TlMnCrCl6 (P312); r2SCAN+U+rVV10; Weiss constant θ 10 K
(ClO2)RuF6 (P2/c); r2SCAN+rVV10; Weiss constant θ -14 K
SrFe2F6 (C2/m); r2SCAN+U; Weiss constant θ -14 K
LaAg (Cmcm); r²SCAN; Weiss constant θ 18 K
Y6IrBi2 (P-62m); r²SCAN; Weiss constant θ 347 K
Ag3V4S8 (Cm); r²SCAN; Weiss constant θ 699 K
C2H18MnN2O12S2 (P-1); r2SCAN+U+rVV10; Weiss constant θ -0.27 K
Ac3Al2CrO9 (P-3m1); r2SCAN+U; Weiss constant θ -25 K
Rb2GeVF6 (Fm-3m); r2SCAN+U; Weiss constant θ 0.61 K
ScVCl6 (C2/c); r2SCAN+U+rVV10; Weiss constant θ -0.52 K
C18H26CuN4O4 (P-1); r2SCAN+rVV10; Weiss constant θ -0.41 K
Cu3Ni(OH)6Cl2 (R-3m); r2SCAN+U; Weiss constant θ -26 K
CaV(CO3)2 (R-3); r2SCAN+U; Weiss constant θ 1.0 K
BaCa2AgF8 (P-1); r²SCAN; Weiss constant θ 2.6 K
AgPd2F6 (C2/m); r²SCAN; Weiss constant θ 7.2 K
Li4Mn3Cr(PO4)4 (Pm); r2SCAN+U; Weiss constant θ -44 K
Tl5Os2Br12 (P-1); r²SCAN; Weiss constant θ 10 K
Ti2Sn (Pnma); r²SCAN (remark: With all its spins parallel, the crystal lies 2.4 meV per spin above this order in r2SCAN, which is far less than in the model. So its spins don't follow the model, and none of these values can be relied on); Weiss constant θ 37 K
LiMnTiF6 (P321); r2SCAN+U; Weiss constant θ -6.6 K
Sc8RuZn2 (C2/m); r²SCAN; Weiss constant θ 104 K
BaMnSiSe4 (P21/m); r2SCAN+rVV10; Weiss constant θ -57 K
Mn3Ta2O8 (I41/a); r2SCAN+U; Weiss constant θ -85 K
Li4BiNiO6 (C2); r2SCAN+U; Weiss constant θ -2.3 K
ordered Hf0.5Ti0.5I3 (C2/m); r2SCAN+U+rVV10; Weiss constant θ -169 K